Calculated properties

At the MACE-MPA-0 (machine-learned potential) level, K5PtAuO2 (space group P4/mmm) shows a unit-cell volume of 270.0 Å³ and a number of atoms in the cell of 9.